Computed values

We ran the study of adsorption in the RPA (on RPBE's orbitals and r²SCAN's structures) on a Sr3Hf2O7(100) slab (Cmc21) (sites: 1) and found that its adsorption energy of F in the RPA is 0.70 eV.